compound; space group; functional; result
Pd₂USi₂; I4/mmm, tetragonal; DFT-r2SCAN; "cell volume V 172.1 Å³; number of atoms in the cell 10; volume per atom 17.21 Å³"
KHO; Cmc2₁, orthorhombic; r²SCAN+rVV10; unit-cell volume (12 atoms) 158.6 Å³
ZnCdSi2As4; I-4; DFT-PBEsol; "volume of the conventional unit cell 361.0 Å³; number of formula units Z 2"
Os₂AcB₂; Fddd, orthorhombic; DFT-r2SCAN; "cell volume 638.4 Å³; number of atoms in the cell 40; volume per atom 15.96 Å³"
NiRh₃Ru₄; P6̄m2, hexagonal; DFT-PBEsol; unit cell volume (8 atoms) 104.8 Å³
SnCuP; Pnma, orthorhombic; r²SCAN+rVV10; volume of the conventional unit cell (Z = 4) 243.0 Å³
SnSr₂Te₃; C2/c, monoclinic; DFT-HSE06; volume of the conventional unit cell (24 atoms) 871.9 Å³
InAsF₆; R3̄, rhombohedral; DFT-r2SCAN; "unit-cell volume (hexagonal axes) 363.1 Å³; number of atoms in the cell 24"
Co₃TaTi₂; Cm, monoclinic; PET-OMat-S (machine-learned potential); "cell volume 328.1 Å³; number of atoms in the cell 24"
Cd₄S₂SeTe; Amm2, orthorhombic; PET-OMat-S (machine-learned potential); "unit-cell volume 471.9 Å³; number of atoms in the cell 16; volume per atom 29.49 Å³"
TiW₄NbC₆; P6̄m2, hexagonal; PET-OMat-S (machine-learned potential); "unit cell volume (12 atoms) 129.1 Å³; volume per atom 10.76 Å³"
TbTeF; P4/nmm, tetragonal; DFT-PBEsol; conventional cell volume (6 atoms) 121.5 Å³
VInO₄; I4₁/a, tetragonal; r²SCAN+D3(BJ); "cell volume (24 atoms) 260.2 Å³; volume per atom 10.84 Å³"
GaCuAsBr; R3m, rhombohedral; PET-MAD-S 1.6 (machine-learned potential); "unit cell volume (hexagonal axes) 279.0 Å³; number of atoms in the cell 12"
GaInPSb; P3m1, trigonal; PBE0-1/3; "unit cell volume 107.3 Å³; number of formula units Z 1"
FeWV₆; Amm2, orthorhombic; DFT-r2SCAN; "conventional cell volume (16 atoms) 209.3 Å³; volume per atom 13.08 Å³"
Na₃GeTeSe₂; P2₁/c, monoclinic; r²SCAN+rVV10; "cell volume V 754.0 Å³; number of atoms in the cell 28; volume per atom 26.93 Å³"
CdCl₂; Pbcn, orthorhombic; DFT-PBEsol; unit-cell volume (12 atoms) 286.3 Å³
Ge₂SeTe; Pmn2₁, orthorhombic; r²SCAN+rVV10; "volume of the unit cell 208.5 Å³; number of formula units Z 2"
Ni₈Tb₃CsAs₈; P4/mmm, tetragonal; DFT-r2SCAN; unit cell volume (Z = 1) 353.8 Å³
ReNbZrSiO₁₀; P4₂, tetragonal; DFT-r2SCAN; "volume of the conventional unit cell (28 atoms) 369.6 Å³; volume per atom 13.20 Å³"
NH₄Zr₂P₃O₁₂; R3c, rhombohedral; DFT-r2SCAN; unit cell volume (hexagonal axes, 132 atoms) 1609 Å³
Zn₈Pt; I4/mmm, tetragonal; DFT-PBEsol; "unit-cell volume (18 atoms) 248.5 Å³; volume per atom 13.80 Å³"
MoW₂Te₄Se₂; P6̄m2, hexagonal; r²SCAN+rVV10; "cell volume V 222.0 Å³; number of atoms in the cell 9"
Pb₃STe₂; C2/m, monoclinic; MACE-MPA-0 (machine-learned potential); "unit cell volume 391.6 Å³; number of atoms in the cell 12"
TaCe₆O₁₂; R3̄, rhombohedral; DFT-r2SCAN; "unit cell volume (hexagonal axes) 866.4 Å³; number of formula units Z 3; volume per atom 15.20 Å³"
SnPt₂O₆; C2/m, monoclinic; DFT-HSE06; "conventional cell volume 211.0 Å³; number of atoms in the cell 18; volume per atom 11.72 Å³"
hexagonal La2O3; P-3m1; r²SCAN+D3; "conventional cell volume (Z = 1) 81.30 Å³; volume per atom 16.26 Å³"
AlMgLiF₆; R3, rhombohedral; DFT-r2SCAN; "volume of the unit cell (hexagonal axes, 27 atoms) 281.3 Å³; volume per atom 10.42 Å³"
zinc blende SnGe; -; SOGGA11; "conventional cell volume 229.6 Å³; number of atoms in the cell 8; volume per atom 28.70 Å³"
Nb₃Ta₂N₅; C2/m, monoclinic; DFT-PBEsol; "volume of the unit cell 210.3 Å³; number of atoms in the cell 20"
ZnSe; Fm-3m; LAK; "volume of the conventional unit cell 158.5 Å³; number of formula units Z 4; volume per atom 19.81 Å³"